crystal; space group; functional; theoretical band gap [eV]
K4Sr2TiP4; Cc; hybrid DFT (HSE06); 2.14